DFT results

CaAs in P-62m, #189 was studied in r2SCAN+rVV10, where its modulus of rigidity equals 33.3 GPa, its Young's modulus equals 82.2 GPa, its Poisson coefficient equals 0.24, its theoretical density equals 3.67 g cm⁻³, its B equals 51.8 GPa and its universal elastic anisotropy (A<sub>U</sub>) equals 0.08.
Within r2SCAN meta-GGA, La<sub>4</sub>Pd<sub>2</sub>O in I4/mmm, #139 is found to have an imaginary dielectric function ε<sub>2</sub> (interband only) at 0.5 eV of 53, an imaginary dielectric function ε<sub>2</sub> (interband only) at 0.75 eV of 31, an imaginary dielectric function ε<sub>2</sub> (interband only) at 1 eV of 22, an imaginary dielectric function ε<sub>2</sub> (interband only) at 1.25 eV of 16, an imaginary dielectric function ε<sub>2</sub> (interband only) at 1.5 eV of 12 and an imaginary dielectric function ε<sub>2</sub> (interband only) at 2 eV of 14.
Cs<sub>2</sub>GaSb<sub>2</sub> in Pnma, #62 was studied in r2SCAN+rVV10, where its ΔE<sub>hull</sub> equals 0.0 meV per atom, its E<sub>coh</sub> per atom equals 2.62 eV atom⁻¹, its theoretical density equals 4.60 g cm⁻³ and its ΔE<sub>f</sub> with SOC equals -0.587 eV atom⁻¹.
AuPd in P-6m2, #187 was studied in DFT (PBEsol), where its theoretical energy band gap equals 0.0 eV.
Cmcm YGe3(010) on Fm-3m Ni(100) was studied in r2SCAN+rVV10, where its shortest interatomic distance across the interface equals 2.32 Å.
Within r2SCAN meta-GGA, La<sub>2</sub>AcGaN<sub>4</sub> in Cmcm, #63 is found to have a volume of 17 Å³/atom.
LaNiRhGaAs in P4/nmm, #129 was studied in r2SCAN meta-GGA, where its spectral width of the hyperbolic regime equals 0.00 eV and its average interband ε₂ between 800 and 2500 nm equals 27.
Within r2SCAN meta-GGA, LaMgB<sub>3</sub>O<sub>7</sub> in Cmme, #67 is found to have a m*<sub>DOS</sub> (electrons) of 8.5 m₀, an effective density of states in the conduction band at 300 K of 6.3e+20 cm^-3, a splitting between the lowest and second-lowest conduction bands of 0.00 eV, an effective mass of a hole (m*<sub>h</sub>) of 4.6 m₀, a DOS effective mass m*<sub>DOS</sub> (holes) of 8.8 m₀ and a VB effective density of states at 300 K of 6.6e+20 cm^-3.
Pt in Fm-3m was studied in r2SCAN meta-GGA, where its temperature coefficient of resistivity at 300 K equals 0.35 % per K, its specific electrical resistance at 77 K equals 1.9 micro-ohm cm, its lowest 8 nm nanowire resistivity among the three axes at 300 K equals 16 micro-ohm cm, its current-weighted MFP at 300 K equals 5.5 nm, its transport relaxation time τ<sub>tr</sub> (Drude model, 300 K) equals 6.7 fs and its electronic thermal conductivity from the Wiedemann–Franz law at 300 K equals 79 W/(m K).
PbZrO<sub>3</sub>(100) covered by LaGa<sub>2</sub>(10-11) was studied in r2SCAN+rVV10 (remark: this method failed a lab check: work of separation), where its work of separation equals 1.29 J/m^2.
VB2 in R-3m was studied in r2SCAN meta-GGA (remark: without LO-TO splitting), where its ω<sub>max</sub>(Γ) equals 989 cm^-1.
Within DFT (PBEsol), ordered Al<sub>0.125</sub>Sc<sub>0.875</sub>N in R-3m, #166 is found to have a formation energy per atom of -2.0 eV atom⁻¹.